{"formula": "C4H16ClI5N8S4", "sg": "P2_1/c", "xc": "r²SCAN+rVV10", "energy above hull [meV/atom]": 88, "cohesive energy [eV/atom]": 3.62, "density [g/cm³]": 2.67, "formation energy with spin-orbit coupling [eV/atom]": -0.265}
{"formula": "ScBC(10-13) surface", "sg": "P6_3/mmc", "xc": "r2SCAN", "surface energy [J/m²]": 2.16}
{"formula": "Sr3Ga3N5", "sg": "P-1", "xc": "r2SCAN", "mean electron effective mass [electron masses]": 0.24}
{"formula": "Ta2RhPt6", "sg": "C2/m", "xc": "r2SCAN", "mean Bader charge (Ta) [e]": 1.77, "mean Bader charge (Rh) [e]": -0.27, "mean Bader charge (Pt) [e]": -0.54}